First-principles data

MnFe₇N (I-4m2, #119) by r²SCAN → magnetic moment 22.01 μB/formula unit
Aurivillius-phase SrBi2Ta2O9 (Cmc21) by r²SCAN → magnetic moment 0.00 μB/formula unit
YGa (Cmcm, #63) by rVV10 → net moment per formula unit 0.00 μB
LiLa2FeO6 (C2/m) by r²SCAN → total spin moment 0.00 μB/formula unit